Calculated properties

crystal  space group  theory  result
FeHfNb₂  Cmcm, No. 63  DFT-r2SCAN  E above hull 149 meV atom⁻¹; E_coh per atom 5.92 eV/atom; density of states at the Fermi level 0.91 per eV per atom; γ_bare 8.56 mJ/(mol K²); theoretical density 10.06 g/cm³; formation energy with SOC 0.049 eV/atom
Al₄Cu₃Mn  P4/mmm, No. 123  DFT-r2SCAN  E above hull 32 meV atom⁻¹; E_coh per atom 3.89 eV/atom; density of states at the Fermi level 0.23 per eV per atom; γ_bare 4.24 mJ/(mol K²); theoretical density 5.61 g/cm³
Ag₃F₈Te  C222, No. 21  DFT-r2SCAN  E above hull 160 meV atom⁻¹; E_coh per atom 3.03 eV/atom; density of states at the Fermi level 0.44 per eV per atom; γ_bare 12.5 mJ/(mol K²); theoretical density 4.48 g/cm³; formation energy with SOC -1.526 eV/atom
RhPdGa  I4mm  DFT-r2SCAN  E above hull 83 meV atom⁻¹; E_coh per atom 4.61 eV/atom; density of states at the Fermi level 0.50 per eV per atom; γ_bare 3.54 mJ/(mol K²); theoretical density 10.94 g/cm³
In₂Pt₂RhSnY₃  Amm2, No. 38  DFT-r2SCAN  E above hull 0.0 meV atom⁻¹; E_coh per atom 5.21 eV/atom; density of states at the Fermi level 0.66 per eV per atom; γ_bare 13.95 mJ/(mol K²); theoretical density 9.55 g/cm³; formation energy with SOC -1.071 eV/atom
Ga₄La₃Ni₇  C2/m, No. 12  DFT-r2SCAN  E above hull 57 meV atom⁻¹; E_coh per atom 4.44 eV/atom; density of states at the Fermi level 0.53 per eV per atom; γ_bare 17.5 mJ/(mol K²); theoretical density 7.87 g/cm³
Fe₂GaMn  I4/mmm, No. 139  DFT-r2SCAN  E above hull 88 meV atom⁻¹; E_coh per atom 3.90 eV/atom; density of states at the Fermi level 0.95 per eV per atom; γ_bare 9.00 mJ/(mol K²); theoretical density 7.48 g/cm³
CoAlAm3S7  P63  DFT-r2SCAN  E above hull 28 meV atom⁻¹; E_coh per atom 4.58 eV/atom; density of states at the Fermi level 0.62 per eV per atom; γ_bare 17.5 mJ/(mol K²); theoretical density 6.72 g/cm³; formation energy with SOC -1.618 eV/atom
Ba₂Sr₅  C2/c, No. 15  DFT-r2SCAN  E above hull 0.0 meV atom⁻¹; E_coh per atom 1.91 eV/atom; density of states at the Fermi level 0.44 per eV per atom; γ_bare 7.28 mJ/(mol K²); theoretical density 2.86 g/cm³
AgCuInPt  F4̄3m, No. 216  DFT-r2SCAN  E above hull 116 meV atom⁻¹; E_coh per atom 3.91 eV/atom; density of states at the Fermi level 0.31 per eV per atom; γ_bare 2.88 mJ/(mol K²); theoretical density 12.41 g/cm³; formation energy with SOC -0.179 eV/atom
Pd5CuBi2  Pmma  DFT-r2SCAN  E above hull 49 meV atom⁻¹; E_coh per atom 3.80 eV/atom; density of states at the Fermi level 0.49 per eV per atom; γ_bare 9.20 mJ/(mol K²); theoretical density 12.33 g/cm³; formation energy with SOC -0.125 eV/atom
Sc2Pd2Ga3  C2/m  DFT-r2SCAN  E above hull 60 meV atom⁻¹; E_coh per atom 4.31 eV/atom; density of states at the Fermi level 0.57 per eV per atom; γ_bare 9.38 mJ/(mol K²); theoretical density 7.08 g/cm³
Ca₂Ga₆Y  P6/mmm, No. 191  DFT-r2SCAN  E above hull 23 meV atom⁻¹; E_coh per atom 3.45 eV/atom; density of states at the Fermi level 0.32 per eV per atom; γ_bare 6.84 mJ/(mol K²); theoretical density 4.91 g/cm³
CoFePtV  Pmmm, No. 47  DFT-r2SCAN  E above hull 130 meV atom⁻¹; E_coh per atom 5.25 eV/atom; density of states at the Fermi level 0.53 per eV per atom; γ_bare 4.96 mJ/(mol K²); theoretical density 11.67 g/cm³; formation energy with SOC -0.316 eV/atom
As₃CuTi₂  P4̄m2, No. 115  DFT-r2SCAN  E above hull 100 meV atom⁻¹; E_coh per atom 4.25 eV/atom; density of states at the Fermi level 0.52 per eV per atom; γ_bare 7.32 mJ/(mol K²); theoretical density 6.61 g/cm³
SrY2Ag3  P4/mmm  DFT-r2SCAN  E above hull 29 meV atom⁻¹; E_coh per atom 3.39 eV/atom; density of states at the Fermi level 0.73 per eV per atom; γ_bare 10.38 mJ/(mol K²); theoretical density 6.39 g/cm³